Simulation summary

According to r²SCAN, Co5Pd8S14 (No. 21) has a formation energy per atom of -0.42 eV/atom.